First-principles data

Hg1 O6 Se2 Tl2 (R-3m, #166) by r2SCAN meta-GGA => unit cell volume (hexagonal axes, 33 atoms) 574.9 Å³, volume per atom 17.42 Å³
AgTaO3 (R3c) by AM05 => unit cell volume (hexagonal axes, 30 atoms) 360.0 Å³
Nb5Ga3 (I4/mcm) by r2SCAN meta-GGA => conventional cell volume (32 atoms) 537.9 Å³
LaNiCuSi2 (I-4m2) by r2SCAN meta-GGA => volume of the unit cell 166.1 Å³, number of formula units Z 2, volume per atom 16.61 Å³
La2B3N3 (P-62m) by r2SCAN meta-GGA => conventional cell volume 113.7 Å³, number of formula units Z 1
Cr1 Ti2 Zn1 (P4/mmm, #123) by r²SCAN+rVV10 => cell volume (Z = 1) 57.92 Å³
lithium nickel phosphate (LiNiPO4) (Pnma, #62) by DFT (PBE) => unit-cell volume (28 atoms) 282.8 Å³
ordered Sc0.75Ga0.25N (R-3m, #166) by DFT (PBE) => cell volume V (hexagonal axes) 266.2 Å³, number of atoms in the cell 24, volume per atom 11.09 Å³